First-principles data

Cr₅CsS₈ (C2/m, monoclinic), at 300 K by r2SCAN → lattice thermal conductivity (a) 4.4 W/(m K), lattice thermal conductivity (b) 14 W/(m K), lattice thermal conductivity (c) 3.7 W/(m K)
VMgBiO₅ (P2₁/c, monoclinic), at 300 K by r2SCAN → lattice thermal conductivity 2.9 W/(m K), isotopically pure lattice thermal conductivity 2.9 W/(m K), lattice thermal conductivity in 100 nm grains 2.0 W/(m K), lattice thermal diffusivity 1.3 mm²/s, isochoric heat capacity 2.25 MJ/(m³ K), heat capacity weighted anharmonic linewidth percent of frequency 2.9
Al₂SrGeO₆ (C2/c, monoclinic), at 300 K by r2SCAN → lattice thermal conductivity (a) 2.6 W/(m K), lattice thermal conductivity (b) 2.0 W/(m K), lattice thermal conductivity (c) 3.5 W/(m K)
PtMgSr₂O₆ (R-3, rhombohedral), at 300 K by r2SCAN → lattice thermal conductivity 1.9 W/(m K), isotopically pure lattice thermal conductivity 1.9 W/(m K), lattice thermal conductivity in 100 nm grains 1.8 W/(m K), lattice thermal diffusivity 0.69 mm²/s, isochoric heat capacity 2.71 MJ/(m³ K), heat capacity weighted anharmonic linewidth percent of frequency 3.5
AlCa₃Sb₃ (Pnma, orthorhombic), at 600 K by r²SCAN+rVV10 → lattice thermal conductivity (a) 0.96 W/(m K), lattice thermal conductivity (b) 1.4 W/(m K), lattice thermal conductivity (c) 0.65 W/(m K)
AlInZnTe₄ (I-4, tetragonal), at 300 K by r²SCAN+rVV10 → lattice thermal conductivity (a) 4.4 W/(m K), lattice thermal conductivity (b) 4.4 W/(m K), lattice thermal conductivity (c) 5.1 W/(m K)
spinel In₂MnO₄, at 600 K by r²SCAN+U → lattice thermal conductivity 8.8 W/(m K), isotopically pure lattice thermal conductivity 8.8 W/(m K), lattice thermal conductivity in 100 nm grains 4.8 W/(m K), lattice thermal diffusivity 3.0 mm²/s, isochoric heat capacity 2.95 MJ/(m³ K), heat capacity weighted anharmonic linewidth percent of frequency 3.2
In₂FeTeSe₃ (P1, triclinic), at 600 K by r²SCAN+rVV10 → lattice thermal conductivity (a) 1.4 W/(m K), lattice thermal conductivity (b) 1.4 W/(m K), lattice thermal conductivity (c) 1.8 W/(m K)